Compound; Symmetry; Method; Remark; Result
monoclinic HfNiSi₃; No. 10; DFT-r2SCAN; -; "conventional cell volume (10 atoms) 146.9 Å³; volume per atom 14.69 Å³"
monoclinic LuMg₂TaN₄; No. 13; DFT-r2SCAN; -; "conventional cell volume 178.7 Å³; number of atoms in the cell 16"
KCuIn; F-43m; DFT-PBE; -; "conventional cell volume (12 atoms) 362.7 Å³; volume per atom 30.23 Å³"
monoclinic HfSnS₂Se₂; No. 6; PBE+D3(BJ); -; "conventional cell volume 143.4 Å³; number of atoms in the cell 6; volume per atom 23.90 Å³"
hexagonal LiRh₆Si₄; No. 187; r²SCAN+SOC; -; conventional cell volume (11 atoms) 153.6 Å³
Ir2ZnB2; I4/mmm; DFT-r2SCAN; -; "conventional cell volume 111.0 Å³; number of atoms in the cell 10"
CsCl-type TiRu; -; DFT-r2SCAN; -; conventional cell volume (Z = 1) 28.93 Å³
Si4GeSn3; P-43m; DFT-r2SCAN; -; conventional cell volume (8 atoms) 205.5 Å³
trigonal Si₂CGe; No. 156; PET-OMAD-S (machine-learned potential); -; conventional cell volume (8 atoms) 119.5 Å³
monoclinic PbSn₂CdS₄; No. 10; PET-OMAD-S (machine-learned potential); -; "conventional cell volume 185.2 Å³; number of formula units Z 1; volume per atom 23.15 Å³"
orthorhombic Cu₃PSe₂S₂; No. 31; DFT-r2SCAN; -; "conventional cell volume 299.2 Å³; number of formula units Z 2; volume per atom 18.70 Å³"
tetragonal Mg₄Zn₂As₂Te₃; No. 119; r²SCAN+rVV10; -; "conventional cell volume 604.3 Å³; number of atoms in the cell 22"
orthorhombic magnesium sulfate; No. 31; DFT-HSE06; -; conventional cell volume (Z = 2) 130.0 Å³
monoclinic Ga₄HfO₈; No. 12; DFT-PBE; -; conventional cell volume (Z = 2) 317.5 Å³
orthorhombic scandium oxyfluoride; No. 59; r²SCAN+D3(BJ); -; conventional cell volume (Z = 2) 68.80 Å³
chalcopyrite LiInTe2; I-42d; DFT (LDA); -; "conventional cell volume 495.9 Å³; number of formula units Z 4"
anti-NiAs-type MoH; -; MACE-MPA-0 (machine-learned potential); -; conventional cell volume (4 atoms) 34.68 Å³
monoclinic vanadium diphosphide; No. 12; DFT-PBEsol; -; "conventional cell volume 159.0 Å³; number of formula units Z 4"
V5MoC4; P4/m; DFT-r2SCAN; -; conventional cell volume (Z = 1) 95.76 Å³
tetragonal PbAg₂Se₂; No. 139; DFT-PBEsol; -; conventional cell volume (Z = 2) 222.1 Å³
orthorhombic YLu₃Cu₄C₄; No. 38; r²SCAN+D3(BJ); -; "conventional cell volume 355.8 Å³; number of formula units Z 2"
rhombohedral Li₇NbO₆; No. 146; MACE-MPA-0 (machine-learned potential); -; "conventional cell volume (hexagonal axes) 402.6 Å³; number of atoms in the cell 42; volume per atom 9.585 Å³"
tetragonal ZrTaSi; No. 139; DFT-PBEsol; -; "conventional cell volume (Z = 4) 212.5 Å³; volume per atom 17.71 Å³"
rhombohedral BaPdLi₂; No. 166; DFT-PBEsol; -; "conventional cell volume (hexagonal axes) 290.0 Å³; number of atoms in the cell 12"
triclinic EuZr₆WO₁₆; No. 1; DFT-r2SCAN; -; "conventional cell volume 291.6 Å³; number of formula units Z 1"
trigonal NiPtF₆; No. 163; r²SCAN+U; -; "conventional cell volume 187.7 Å³; number of atoms in the cell 16"
tetragonal RuSn₂; No. 140; PET-OMat-S (machine-learned potential); -; conventional cell volume (Z = 4) 241.1 Å³
Ag2ZnSiS2Se2; Fmm2; DFT-HSE06; -; "conventional cell volume 726.7 Å³; number of atoms in the cell 32"
V2AlN; P63/mmc; PET-OMat-S (machine-learned potential); -; conventional cell volume (8 atoms) 94.44 Å³
Ir7Al; I4/mmm; DFT-HSE06; -; "conventional cell volume 223.3 Å³; number of formula units Z 2"
monoclinic CsB₆As₅; No. 12; DFT-HSE06; -; "conventional cell volume 1026 Å³; number of atoms in the cell 48; volume per atom 21.38 Å³"
CuAl2-type iron digermanide; -; DFT-r2SCAN; doubtful; "conventional cell volume 172.0 Å³; number of atoms in the cell 12; volume per atom 14.33 Å³"